When monoclinic GeS (germanium(II) sulfide) in P2_1/m is calculated with r2SCAN+rVV10, the valence-band separation Ev1 − Ev2 is 1.59 eV.
When tetragonal PdTl2F5 in P4/mmm is calculated with r²SCAN, the ΔE_hull is 44 meV per atom, the cohesive energy is 3.34 eV/atom, the mass density is 6.64 g cm⁻³ and the formation energy with SOC is -1.713 eV/atom.
We ran r²SCAN on tetragonal HfBa2O4 in I4/mmm and found that its self-trapped hole level depth is 1.42 eV and its STH binding energy is 0.45 eV.
We ran HSE06 on the (100) face of tetragonal ordered Mg0.5Cd0.5S in P-4m2 (top layer MgS, then CdS, from the bulk band edges) and found that its surface electron affinity (EA) is 3.59 eV.
We ran r²SCAN on NbMn3B2 in P6/mmm and found that its free-carrier plasma frequency is 4.23 eV, its rms Fermi velocity ⟨v_F²⟩^(1/2) is 3.76 ×10⁵ m/s, its ρλ is 11.3 ×10⁻¹⁶ Ω m², its minimum plasma frequency is 3.32 eV, its largest principal plasma frequency is 5.62 eV and its figure of merit ρλ along the optimal transport axis is 7.44 ×10⁻¹⁶ Ω m².
When trigonal RhFeSrO6 in P312 is calculated with r2SCAN+U, the single-crystal elastic constant C11 is 213 GPa, the single-crystal elastic constant C12 is 105 GPa, the single-crystal elastic constant C13 is 61.1 GPa, the single-crystal elastic constant C33 is 113 GPa, the single-crystal elastic constant C44 is 39.9 GPa and the single-crystal elastic constant C15 is -17.5 GPa.
When tetragonal Al2GaZr in I4/mmm (at 10 GPa) is calculated with GGA-PBEsol (remark: without LO-TO splitting), the highest phonon wavenumber at q = 0 (without LO–TO splitting) is 346 1/cm.
When rhombohedral NaScO2 (10-14) grown on cubic SrO (100) is calculated with r2SCAN+rVV10, the work of separation W_sep is 0.493 J/m2, the shortest distance across the interface is 2.18 Å and the interfacial dipole shift is 0.649 eV.